CaNi4Si in P-6m2 by r2SCAN meta-GGA → density 6.19 g/cm³, energy above competing phases 55 meV/atom, cohesive energy 4.57 eV/atom, states at Fermi level 0.67 per eV per atom